compound	symmetry	case	functional	remark	result
LaRhBi	P-62m	-	r2SCAN	-	calculated band gap 0.00 eV
AuPd4	R-3m	-	HSE06	-	calculated band gap 0.00 eV
tetragonal Co$_{2}$NiAl	P4/mmm, tetragonal	ε_[110] = -2%, uniaxial	PET-OMat-S (machine-learned potential)	-	volume 11.3 Å³/atom
trigonal Mg$_{2}$Ga$_{2}$Se$_{5}$	P-3m1, trigonal	positive charge carriers (holes)	r²SCAN + spin-orbit coupling	The undoped crystal's own electrons and holes change the coefficient by 10 μV/K or more up to 10¹⁸ per cm³ at 900 K, and the second set's often at heavier doping and lower temperature too. Those values hang on the gap, and on giving electrons and holes the same relaxation time. r2SCAN usually makes a gap too narrow. HSE06 gives these bands a gap of 1.24 eV	maximum power factor divided by relaxation time at 300 K 5.8 ×10¹⁰ W/(m K² s); maximum power factor divided by relaxation time at 600 K 17 ×10¹⁰ W/(m K² s); maximum power factor divided by relaxation time at 900 K 30 ×10¹⁰ W/(m K² s)